{"formula": "ScTlSe₂", "sg": "R3̄m", "xc": "PET-MAD-S 1.6 (machine-learned potential)", "unit cell volume (hexagonal axes, Z = 3) [Å³]": 314.5}
{"formula": "RbSc(SeO3)2", "sg": "P63mc", "xc": "RPBE", "unit cell volume (20 atoms) [Å³]": 387.8}
{"formula": "RuSe₂", "sg": "C2/m", "xc": "r2SCAN+D3(BJ)", "unit cell volume (Z = 8) [Å³]": 474.5}
{"formula": "PtSO4", "sg": "I-4", "xc": "GGA-PBEsol", "unit cell volume (Z = 2) [Å³]": 146.5}
{"formula": "Ba₄Sr₃Zn", "sg": "Cm", "xc": "r2SCAN+rVV10", "unit cell volume (16 atoms) [Å³]": 872.2}
{"formula": "RbNaGe₂O₅", "sg": "P2₁/c", "xc": "r2SCANh", "unit cell volume (36 atoms) [Å³]": 575.6}
{"formula": "Sc₃NiSi₃", "sg": "C2/m", "xc": "GGA-PBE", "unit cell volume (28 atoms) [Å³]": 470.7, "volume per atom [Å³]": 16.81}
{"formula": "NaTmSe₂", "sg": "R3̄m", "xc": "GGA-PBEsol", "unit cell volume (hexagonal axes, Z = 3) [Å³]": 295.4}
{"formula": "CaB4O7", "sg": "P21/c", "xc": "MACE-MPA-0 (a learned potential that was trained on PBE), at its own relaxed structure and not DFT's", "unit cell volume (Z = 8) [Å³]": 989.8}
{"formula": "MgHgSe₂", "sg": "Cm", "xc": "HSE", "unit cell volume [Å³]": 445.3, "number of formula units Z": 4}
{"formula": "Cu3MgSi4O12", "sg": "P21/m", "xc": "r2SCAN+U", "unit cell volume (Z = 2) [Å³]": 468.4, "volume per atom [Å³]": 11.71}
{"formula": "Ga7Ge2", "sg": "C2/m", "xc": "r²SCAN", "unit cell volume (72 atoms) [Å³]": 1488}